DFT results

Calculations on SiOF2 [Pnna] with r2SCAN+rVV10 yield an energy above hull (E_hull) of 63 meV/atom, a cohesive energy of 5.59 eV/atom and a ρ of 2.12 g/cm3. Calculations on monoclinic (BBrCl₂)(BBr₃) [No. 6] with r2SCAN+rVV10 yield an energy above hull (E_hull) of 3 meV/atom, a cohesive energy of 3.40 eV/atom and a ρ of 3.01 g/cm3. Calculations on trigonal PaPdGeH [No. 156] with r²SCAN yield an energy above hull (E_hull) of 0.0 meV/atom, a cohesive energy of 4.80 eV/atom, a ρ of 10.93 g/cm3 and a ΔEf with SOC of -0.638 eV/atom. With r2SCAN+rVV10, we obtain for C15H17NO2 [P-1] an energy above hull (E_hull) of 147 meV/atom, a cohesive energy of 4.91 eV/atom and a ρ of 1.35 g/cm3. With r2SCAN+rVV10, we obtain for monoclinic K₃Ag₃Ta₂Se₈ [No. 15] an energy above hull (E_hull) of 0.0 meV/atom, a cohesive energy of 4.06 eV/atom, a ρ of 5.04 g/cm3 and a ΔEf with SOC of -0.903 eV/atom. Calculations on monoclinic Tl₃Bi₂CrSe₆ [No. 12] with r2SCAN+rVV10 yield an energy above hull (E_hull) of 27 meV/atom, a cohesive energy of 3.23 eV/atom, a ρ of 7.88 g/cm3 and a ΔEf with SOC of -0.471 eV/atom. Calculations on rhombohedral Ca₄Th₃PuN₈ [No. 166] with r²SCAN yield an energy above hull (E_hull) of 24 meV/atom, a cohesive energy of 5.80 eV/atom, a ρ of 7.66 g/cm3 and a ΔEf with SOC of -1.580 eV/atom. With r2SCAN+rVV10, we obtain for monoclinic Li₂Pb₃USe₆ [No. 12] an energy above hull (E_hull) of 24 meV/atom, a cohesive energy of 3.96 eV/atom, a ρ of 7.15 g/cm3 and a ΔEf with SOC of -1.003 eV/atom. Calculations on Sr2CdBr6 [P-3] with r2SCAN+rVV10 yield an energy above hull (E_hull) of 38 meV/atom, a cohesive energy of 3.49 eV/atom and a ρ of 4.94 g/cm3. Calculations on rhombohedral Ba₂AuN [No. 166] with r2SCAN+rVV10 yield an energy above hull (E_hull) of 39 meV/atom, a cohesive energy of 3.96 eV/atom, a ρ of 7.32 g/cm3 and a ΔEf with SOC of -0.670 eV/atom. With r2SCAN+U, we obtain for monoclinic Rb₃CuNi₂F₉ [No. 12] an energy above hull (E_hull) of 13 meV/atom and a ρ of 4.93 g/cm3. With r2SCAN+U, we obtain for orthorhombic Cu₁₇Mg₇O₂₄ [No. 25] an energy above hull (E_hull) of 27 meV/atom and a ρ of 5.70 g/cm3.